Computed values

cubic ZnTe, Te on the Zn site, in the growth that favours it most | r2SCAN+rVV10 with HSE06 band edges | formation energy with Fermi level at valence band top (charge +2): 1.17 eV | formation energy with Fermi level at valence band top (charge +1): 1.33 eV | formation energy with Fermi level at valence band top (charge 0): 1.92 eV | formation energy with Fermi level at valence band top (charge -1): 3.34 eV | formation energy with Fermi level at valence band top (charge -2): 4.84 eV
Ti$_{6}$MnTe$_{2}$ in #189 | r2SCAN | bulk modulus: 114 GPa
tetragonal Ba$_{2}$HfS$_{4}$(001)/cubic GeTe(100) interface | r2SCAN+rVV10 with HSE06 band edges | valence offset (film less substrate): -1.37 eV | conduction offset (film less substrate): -0.0297 eV
KGaH$_{4}$ in #137 | r2SCAN | formation energy: -0.2 eV/atom